Simulation summary

* Sc₄SbTe₃ [Cmmm, orthorhombic], Sn incorporated on the Sb sublattice, sublattice concentration 1/4: r2SCAN meta-GGA substitution energy 0.7 eV
* M-type LuTaO4 [C2/c], Cr substituting for Lu, 1 in 4: r2SCAN meta-GGA substitution energy 5.6 eV
* Pt-Pd-In compound Pt₄Pd₅In₄ [P1̄, triclinic], Zn incorporated on the In sublattice, sublattice concentration 1/8: MACE-MPA-0 (machine-learned potential) substitution energy 0.2 eV
* vanadium chromium gallium oxide (V₂CrGaO₆) [R3, rhombohedral], Ni incorporated on the vanadium sublattice (site 1 of 2), sublattice concentration 1/8: HSE06 hybrid DFT (remark: doubtful: it includes the strain energy of another functional's geometry) substitution energy 4.0 eV